Computed values

At the DFT (r2SCAN) level, ZrNi₂Al₃ in #191 shows a conventional cell volume of 87.42 Å³ and a number of atoms in the cell of 6.
At the hybrid DFT (HSE06) level, divanadium hydride in #141 shows a cell volume V (Z = 8) of 223.9 Å³.
According to DFT (r2SCAN), mercury(II) metavanadate in #12 has a volume of the conventional unit cell of 239.4 Å³, a number of atoms in the cell of 18 and a volume per atom of 13.30 Å³.
At the PET-OMAD-S (machine-learned potential) level, HfTiSi4 in F222 shows a unit-cell volume of 357.1 Å³, a number of atoms in the cell of 24 and a volume per atom of 14.88 Å³.
According to DFT (r2SCAN), BiScO₄ in #65 has a volume of the unit cell (12 atoms) of 154.7 Å³.
At the SevenNet-l3i5 (machine-learned potential) level, SrZrPd2 in P4/mmm shows a volume of the conventional unit cell (4 atoms) of 89.56 Å³ and a volume per atom of 22.39 Å³.
According to DFT (PBEsol), Zr₃Ru₃Ge₂Si in #189 has a conventional cell volume of 143.2 Å³ and a number of formula units Z of 1.
According to rVV10, AuCoF₆ in #2 has a unit-cell volume (Z = 1) of 109.4 Å³.
At the optB86b-vdW level, B20 osmium monosilicide shows a cell volume (8 atoms) of 109.0 Å³ and a volume per atom of 13.63 Å³.
At the r2SCAN+rVV10 level, Sr₂CaP₂ in #72 shows a cell volume (20 atoms) of 596.2 Å³.
According to BEEF-vdW, Ag₂MoI₄O₁₄ in #15 has a cell volume (Z = 4) of 1396 Å³ and a volume per atom of 16.62 Å³.
At the r2SCAN+rVV10 level, SrEuPBr in R3m shows a cell volume V (hexagonal axes, Z = 3) of 358.9 Å³ and a volume per atom of 29.91 Å³.